| Formula | Space group | Method | λ$_{dip}$ (reflectance) [nm] | Reflectivity at the dip [%] |
|---|---|---|---|---|
| Pd$_2$Zn$_3$Zr | P4mm | r2SCAN | 400 | 39 |
| AlGa$_8$Pt$_6$ | R-3 | r2SCAN | 670 | 45 |
| Ag$_4$Au$_3$Ga | Immm | r2SCAN | 400 | 36 |
| Sr3NiIn3Ge2 | P-62m | r2SCAN | 410 | 47 |
| La$_5$N$_8$Zr$_3$ | R-3m | r2SCAN | 650 | 9 |
| PTe$_2$Zr$_6$ | P-62m | r2SCAN | 430 | 44 |
| 1H-CaAlSi | P-6m2 | r2SCAN | 690 | 27 |
| Au4Zn3Al | I4/mmm | r2SCAN | 500 | 70 |
| AgAuMg$_6$ | P-6m2 | r2SCAN | 510 | 70 |
| AlGa$_2$Nb$_5$ | I4/mcm | r2SCAN | 470 | 48 |
| PtScSi | P-62m | r2SCAN | 390 | 37 |
| F$_6$Hg$_2$K | C2/m | r²SCAN+rVV10 | 470 | 7 |
| Cu$_3$FeS$_4$ | P-43m | r2SCAN | 500 | 15 |
| AgCl$_3$Na | R-3c | r2SCAN | 390 | 0.0 |
| Ca$_6$CuSb$_2$ | P-62m | r²SCAN+rVV10 | 520 | 17 |
| AgMgSn$_2$ | P4/mmm | r2SCAN | 660 | 64 |
| Rh3DySi2 | P6/mmm, No. 191 | r2SCAN | 420 | 36 |
| Ge$_2$MgRhSr | I-4m2 | r2SCAN | 620 | 36 |
| RuSiSr | P4/nmm | r2SCAN | 620 | 30 |
| MgP$_2$Zr | R-3m | r2SCAN | 440 | 28 |
| AlCuIn | P4/nmm | r2SCAN | 650 | 47 |
| NbPdPt | Cmcm | r2SCAN | 460 | 52 |
| NiRuTi$_4$ | P4/mmm | r2SCAN | 390 | 53 |
| Au$_2$PdZr | Pmmn | r2SCAN | 560 | 44 |